1. TiGaSi (Cmcm), +0.8% uniaxial strain along [010]: r2SCAN (remark: without LO-TO splitting) highest phonon wavenumber at q = 0 (without LO–TO splitting) 403 cm⁻¹
2. ordered MnAs1.5P2.5 (P1, triclinic): r2SCAN (remark: without LO-TO splitting) highest phonon wavenumber at q = 0 (without LO–TO splitting) 463 cm⁻¹
3. Sr2SnSiGe (Pm, monoclinic): PET-MAD-S 1.6 (machine-learned potential) (remark: without LO-TO splitting) highest phonon wavenumber at q = 0 (without LO–TO splitting) 352 cm⁻¹
4. BSiSbN4 (R3): PET-OMat-S (machine-learned potential) (remark: without LO-TO splitting) highest phonon wavenumber at q = 0 (without LO–TO splitting) 1195 cm⁻¹
5. Ti3Ir (Fm-3m, cubic): SevenNet-0 (machine-learned potential) (remark: not the ground state; without LO-TO splitting) highest phonon wavenumber at q = 0 (without LO–TO splitting) 180 cm⁻¹
6. HfSi2GeO8 (Cmm2, orthorhombic): PBEsol (remark: without LO-TO splitting) highest phonon wavenumber at q = 0 (without LO–TO splitting) 882 cm⁻¹
7. SrZn2O3 (Immm, orthorhombic): r2SCAN (remark: without LO-TO splitting) highest phonon wavenumber at q = 0 (without LO–TO splitting) 586 cm⁻¹
8. KHI2 (R-3m, rhombohedral): AM05 (remark: without LO-TO splitting) highest phonon wavenumber at q = 0 (without LO–TO splitting) 868 cm⁻¹
9. ordered Zn0.5Cd0.5Se (P4/mmm, tetragonal): BEEF-vdW (remark: without LO-TO splitting) highest phonon wavenumber at q = 0 (without LO–TO splitting) 161 cm⁻¹
10. dehydroxylated pyrophyllite (Al2Si4O11): SevenNet-l3i5+D3(BJ) (machine-learned potential) (remark: without LO-TO splitting) highest phonon wavenumber at q = 0 (without LO–TO splitting) 1104 cm⁻¹
11. Sc2Au2Sn (P4/mbm, tetragonal): r2SCAN (remark: has imaginary modes; without LO-TO splitting) highest phonon wavenumber at q = 0 (without LO–TO splitting) 247 cm⁻¹
12. Cu2Sb-type manganese aluminum germanide, +2% biaxial strain parallel to (110): MACE-MPA-0 (machine-learned potential) (remark: without LO-TO splitting) highest phonon wavenumber at q = 0 (without LO–TO splitting) 275 cm⁻¹